Computed values

With DFT (PBEsol), we obtain for Ni3Sn-type Ti3In (wavelength: 532, thickness: 10) a minimum principal-axis plasma energy ħω_p,min of 1.87 eV, a ratio of the second-largest to the largest principal plasma energy of 0.68, a reflectivity at 532 nm of 56 %, a −ε1/ε2 at 532 nm of 0.043, a lightness L* of 79 and a red–green coordinate a* of -2. Calculations on tetragonal Ca4InO5 [I4/m] with r2SCAN+rVV10 yield a minimum principal-axis plasma energy ħω_p,min of 0.63 eV, a ratio of the second-largest to the largest principal plasma energy of 0.17, a solar absorptivity of a planar surface of 74 %, a light transmittance τv of a layer of thickness 10 nm under daylight illumination of 96 %, a −ε1/ε2 at 633 nm of 0.00 and a reflectivity at 633 nm of 11 %. Calculations on tetragonal Li3MgHf8Zr4N16 [P4/mmm] with DFT (r2SCAN) yield a minimum principal-axis plasma energy ħω_p,min of 2.86 eV, a ratio of the second-largest to the largest principal plasma energy of 1, a solar absorptivity of a planar surface of 46 %, a light transmittance τv of a layer of thickness 10 nm under daylight illumination of 80 %, a −ε1/ε2 at 633 nm of 0.00 and a reflectivity at 633 nm of 42 %. With r2SCAN+rVV10, we obtain for orthorhombic K2Li2Ba4Ag4Po3Te9 [Pmm2] (wavelength: 633, thickness: 10) a minimum principal-axis plasma energy ħω_p,min of 0.04 eV, a ratio of the second-largest to the largest principal plasma energy of 0.99, an optical transmission window width above the lowest-energy plasmon of 0.36 eV, a reflectivity at 633 nm of 51 %, a −ε1/ε2 at 633 nm of 0.00 and a lightness L* of 51.